huntite-type terbium gallium borate; r2SCAN meta-GGA; formation energy from the elements -2.60 eV per atom